With a model fitted to full electron-phonon transport (PBEsol, on bands fitted to HSE06's, with spin-orbit coupling), we obtain for Al5As3Se3 (Cm) (carriers: both) (remark: not converged) a maximum p-type power factor (direction-averaged, from a model fitted to full matrix elements) of 3.6 μW/(cm K²).